Simulation summary

triclinic Al2 Fe1 S1 Se3 (P1) by r2SCAN -> mean force-constant self-term for Fe 111 N/m, mean force-constant self-term for Al 177 N/m, mean force-constant self-term for Se 135 N/m, mean force-constant self-term for S 146 N/m
hexagonal Li1 Mo2 O8 Tl3 (P6$_{3}$mc) by r2SCAN -> mean force-constant self-term for Li 84 N/m, mean force-constant self-term for Tl 31 N/m, mean force-constant self-term for Mo 951 N/m, mean force-constant self-term for O 235 N/m
cubic Cu3 Er3 Sb4 (I$\bar{4}$3d) by r2SCAN -> mean force-constant self-term for Er 88 N/m, mean force-constant self-term for Cu 102 N/m, mean force-constant self-term for Sb 127 N/m
rhombohedral S1 Se1 Zn2 (R3m) by r2SCAN -> mean force-constant self-term for Zn 105 N/m, mean force-constant self-term for Se 154 N/m, mean force-constant self-term for S 142 N/m
hexagonal boron triiodide (P6$_{3}$/m) by r²SCAN+rVV10 -> mean force-constant self-term for B 216 N/m, mean force-constant self-term for I 95 N/m
PdTe2O5 (C2/c) by r²SCAN+rVV10 -> mean force-constant self-term for Pd 271 N/m, mean force-constant self-term for Te 427 N/m, mean force-constant self-term for O 206 N/m
TlBe2(BO3)F2 (R32) by r2SCAN -> mean force-constant self-term for Tl 29 N/m, mean force-constant self-term for Be 284 N/m, mean force-constant self-term for B 682 N/m, mean force-constant self-term for O 421 N/m, mean force-constant self-term for F 114 N/m
rhombohedral Cu2 Mg1 S8 Sn3 (R$\bar{3}$m) by r2SCAN -> mean force-constant self-term for Cu 56 N/m, mean force-constant self-term for Mg 98 N/m, mean force-constant self-term for Sn 169 N/m, mean force-constant self-term for S 132 N/m